Computed values

When Co2Ce2Si5Ge in Amm2 is calculated with PBEsol, the cell volume V is 318.0 Å³, the number of formula units Z is 2 and the volume per atom is 15.90 Å³.

When NbAu3Se2S2 in Cmm2 is calculated with PBE, the cell volume V (Z = 2) is 440.8 Å³.

When In2Cd2O5 in P6_3/mmc is calculated with PBE, the cell volume V is 273.5 Å³ and the number of formula units Z is 2.

When InGa2Al3P6 in Cm is calculated with PBEsol, the cell volume V (24 atoms) is 505.8 Å³.

We ran PBEsol on orthorhombic perovskite VLaO3 (remark: not the ground state) and found that its cell volume V is 234.4 Å³, its number of atoms in the cell is 20 and its volume per atom is 11.72 Å³.

We ran PBEsol on Ru3Nb2Y in P4/mmm and found that its cell volume V is 100.1 Å³, its number of formula units Z is 1 and its volume per atom is 16.68 Å³.

When CrMnNaO4 in Imma is calculated with r2SCAN+U, the cell volume V is 305.2 Å³ and the number of atoms in the cell is 28.

We ran r2SCAN on AuPd7As2 in I4/mmm and found that its cell volume V (Z = 2) is 324.6 Å³ and its volume per atom is 16.23 Å³.

When Al6NbTi in P4/mmm is calculated with PET-OMat-S (machine-learned potential), the cell volume V is 127.4 Å³ and the number of formula units Z is 1.

We ran r2SCAN on Cd2Si2AsN3 in C2 (remark: doubtful: it relaxed to a cell whose proportions differ from the given one's by over 8%) and found that its cell volume V is 242.0 Å³ and its number of formula units Z is 2.

When cubic CoGe is calculated with PBE, the cell volume V is 99.62 Å³, the number of atoms in the cell is 8 and the volume per atom is 12.45 Å³.

When AgSbSe2 in P4/mmm is calculated with LDA, the cell volume V is 89.53 Å³ and the number of formula units Z is 1.

When Sn3GaCo2 in Fmm2 is calculated with PET-OMat-S (machine-learned potential), the cell volume V is 421.0 Å³ and the number of formula units Z is 4.

We ran PBE on cubic perovskite TiBaO3 and found that its cell volume V is 64.85 Å³, its number of formula units Z is 1 and its volume per atom is 12.97 Å³.

When InLaO3 in Imma is calculated with SevenNet-0+D3(BJ) (machine-learned potential), the cell volume V (Z = 4) is 285.8 Å³.

When SnPbY2O6 in R-3 is calculated with BLYP, the cell volume V (hexagonal axes, Z = 3) is 501.3 Å³.

We ran r2SCAN on ZnCu3Sr4 in Pmm2 and found that its cell volume V is 232.6 Å³ and its number of formula units Z is 1.

When Cs5S2Cl in I4/mcm is calculated with r2SCAN+rVV10, the cell volume V (32 atoms) is 1233 Å³.

We ran AM05 on Sn2CGe in P3m1 and found that its cell volume V is 89.50 Å³ and its number of formula units Z is 1.

We ran MACE-MPA-0 (machine-learned potential) on Fe4RuTa in F-43m and found that its cell volume V is 308.5 Å³ and its number of formula units Z is 4.

When CuYSi in P6_3/mmc is calculated with r2SCAN, the cell volume V is 111.6 Å³, the number of atoms in the cell is 6 and the volume per atom is 18.60 Å³.

We ran PBE on SnRh2Eu in Cmcm and found that its cell volume V is 324.6 Å³ and its number of formula units Z is 4.

When ordered Mg0.5Hg0.5Se in I-42d is calculated with r2SCAN, the cell volume V (16 atoms) is 445.1 Å³.

We ran N12 on ordered Ga0.2Al0.8N in Imm2 and found that its cell volume V (20 atoms) is 206.4 Å³.

We ran r2SCAN+rVV10 on Al3CuP2Se2 in P-4m2 and found that its cell volume V is 166.8 Å³ and its number of formula units Z is 1.

We ran r2SCAN on VCuAu2Te4 in P-42m (remark: doubtful: two programs disagree under PBEsol) and found that its cell volume V is 230.3 Å³, its number of atoms in the cell is 8 and its volume per atom is 28.79 Å³.

We ran PBEsol on Cd3ZnS4 in Amm2 and found that its cell volume V is 371.8 Å³ and its number of formula units Z is 2.

When NdAsO4 in I41/amd is calculated with r2SCAN+rVV10, the cell volume V is 340.6 Å³ and the number of formula units Z is 4.

We ran r2SCAN+rVV10 on Ca3Li in R-3m and found that its cell volume V (hexagonal axes) is 906.0 Å³ and its number of formula units Z is 6.

When karrooite (MgTi2O5) in Cmcm is calculated with r2SCAN, the cell volume V is 362.2 Å³ and the number of formula units Z is 4.

When Ti3Hf2KC4O2 in P-3m1 is calculated with r2SCAN, the cell volume V (Z = 1) is 141.5 Å³ and the volume per atom is 11.79 Å³.

When LiGd2AuO6 in P21/c is calculated with PBE, the cell volume V is 242.4 Å³, the number of atoms in the cell is 20 and the volume per atom is 12.12 Å³.